Simulation summary

1. CoPt2(103) slab [I4/mmm, tetragonal], slab: large: RPBE RPBE adsorption energy of H -0.37 eV, energy of adsorption of CO (GGA-RPBE) -1.45 eV, E_ads(H) − E_ads(CO) (RPBE) 1.08 eV
2. IrSb2 [P21/c], (100) surface: RPBE RPBE adsorption energy of H -0.32 eV
3. BaSbSe2F(001) slab [P-1, triclinic]: RPBE RPBE adsorption energy of H 0.98 eV
4. MnPd4I [I4/mmm], (001) surface, slab: large: RPBE RPBE adsorption energy of H -0.08 eV
5. NaTi9Ta4NS25(0001) slab [P3, trigonal]: RPBE (remark: relaxed again to a c axis 11% longer than its try's) RPBE adsorption energy of H -0.09 eV, energy of adsorption of OH (GGA-RPBE) 1.01 eV, E_ads(H) − E_ads(OH) (RPBE) -1.09 eV